Simulation summary

According to r2SCAN+rVV10, orthorhombic CaNaK₂Cl₅ [Cmc2₁] has a distance to the next valence band of 0.00 eV. Measurements on HfC (Fm-3m) find a shear modulus of 195 GPa (B1 NaCl, 298 K), a Young's modulus of 464 GPa, a Poisson's ratio of 0.18 (298 K), a C11 of 500 GPa (B1 NaCl, 298 K) and a C12 of 114 GPa (B1 NaCl, 298 K). According to r2SCAN+D3, rock salt HfC has an isotropic shear modulus of 199 GPa, an isotropic Young's modulus of 472 GPa, an isotropic Poisson's ratio of 0.185, an elastic constant C11 of 535 GPa, an elastic constant C12 of 108 GPa and an elastic constant C13 of 108 GPa. According to DFT-HSE06, rhombohedral NbLiS₃ [R3̄] has a theoretical band gap of 1.88 eV. According to DFT-r2SCAN, a monoclinic Pt₃RhNb₄(001) slab [C2/m] (Nb-terminated, with Pt, Nb and Rh beneath) has a work function of 3.55 eV. At the r2SCAN with spin–orbit coupling level, tetragonal InRb₄I₅ [I4] shows a valence spin splitting of 0.00 meV and a conduction spin splitting of 2 meV. At the DFT-r2SCAN level, a hexagonal WSi₂(101̄0) slab [P6₂22] (terminated by half a plane of W, with 2 Si beneath) shows a tensile surface stress averaged over directions of 2.9 N/m. At the DFT-r2SCAN level, orthorhombic Ir₆Ta₅Mg [Immm] shows a shear modulus of 129 GPa, a Young's modulus of 335 GPa, a Poisson ratio of 0.30, a density of 18.4 g/cm³, a hydrostatic bulk modulus of 272 GPa and a universal anisotropy index of 0.28. According to DFT-r2SCAN, a neutral Pt vacancy in PtAs2 [Pa-3] (Pt-rich) has a unrelaxed formation energy of 5.32 eV and a change of net moment of 0.0 μB.